Computed values

Calculations on Cu3AsS3 (R3c) with r²SCAN+rVV10 yield a net magnetic moment of 0.00 μB per formula unit.

With DFT (LDA), we obtain for Co2PtNi6 (C2/m) a total magnetic moment per formula unit of 7.51 μB.

With DFT-r2SCAN, we obtain for Mg3Ag2 (R-3m) a net moment of 0.00 μB per formula unit.

With r²SCAN+U, we obtain for AcCoNbO6 (C2) a total magnetic moment of 0.00 μB/formula unit.

Calculations on Ga2Si3O9 (P63/mcm) with DFT-r2SCAN yield a magnetic moment of 0.00 μB/formula unit.

Calculations on NiAgPd2Au2 (P3m1) with DFT-HSE06 (remark: another spin order may be lower) yield a total magnetic moment per formula unit of 1.03 μB.

With DFT-r2SCAN, we obtain for Gd2NF2 (P-3m1) a magnetic moment per formula unit of 0.00 μB.

Calculations on CuBrCl (P2/m) with rVV10 yield a net magnetic moment of 0.45 μB per formula unit.

Calculations on CaCu5-type LaNi5 (P6/mmm) with DFT-r2SCAN yield a magnetic moment of 1.76 μB per formula unit.

With BEEF-vdW, we obtain for Fe2RuCo5Ni2 (Cm) (remark: another spin order may be lower) a net moment of 13.83 μB per formula unit.

Calculations on antiperovskite Co3ZnN with WC yield a total spin moment of 2.96 μB per formula unit.

Calculations on Ca3As2 (calcium arsenide) (Cmcm) with DFT-r2SCAN yield a magnetic moment of 0.00 μB per formula unit.

Calculations on Ba4Ge4H (Pmc21) with r²SCAN+rVV10 yield a magnetic moment of 0.00 μB/formula unit.

With DFT-r2SCAN, we obtain for TaOsIrSi (C2/m) a total spin moment of 0.00 μB per formula unit.

With DFT-HSE06, we obtain for Co2Ni2GeSi (P4mm) (remark: another spin order may be lower) a total magnetic moment per formula unit of 3.35 μB.

With DFT-r2SCAN, we obtain for TiOF (titanium(III) oxyfluoride) (P42/m) (remark: the magnetic order is undecided) a magnetic moment per formula unit of 1.00 μB.

With DFT-HSE06, we obtain for CoCuAl3 (R3m) (remark: another spin order may be lower) a magnetic moment of 1.83 μB/formula unit.

With r²SCAN+rVV10, we obtain for BaMnPF (P4/nmm) a net magnetic moment per formula unit of 0.00 μB.

Calculations on Ca2Ru3CuGe4 (P-4m2) with DFT-r2SCAN (remark: the magnetic order is undecided) yield a magnetic moment per formula unit of 0.00 μB.

Calculations on Pb2Ir2O5 (P4/mmm) with DFT-PBE (remark: another spin order may be lower) yield a magnetic moment of 1.56 μB/formula unit.

With PBE+U, we obtain for Na3Li2VO4 (Pmn21) (remark: another spin order may be lower) a total spin moment of 2.0 μB per formula unit.

Calculations on AgAlI4 (Cmcm) with r²SCAN+rVV10 yield a magnetic moment of 0.00 μB/formula unit.

With DFT-r2SCAN, we obtain for DyPt2Ge2 (I4/mmm) (remark: 4f moments left out) a total spin moment of 0.00 μB/formula unit.

With DFT-HSE06, we obtain for LiCaBi (F-43m) a net moment of 0.00 μB per formula unit.